According to r2SCAN meta-GGA, Cs2Co3S4 (Ibam) has a net spin moment of 0.00 μ_B/atom. According to WC, Fe₁₄AlPb (#65) has a net spin moment of 1.84 μ_B/atom.